Calculated properties

formula  space group  theory  CIE L*  CIELAB a* (+ red, − green)  b* value  CIE 1976 a,b chroma
tetragonal MnRhTaTi  #99  DFT-r2SCAN  77  0.00  -3  4